{"compound": "Ba5Sr5Ca2", "space_group": "C2/m", "method": "r²SCAN", "cohesive energy [eV/atom]": 1.94, "density ρ [g/cc]": 2.90}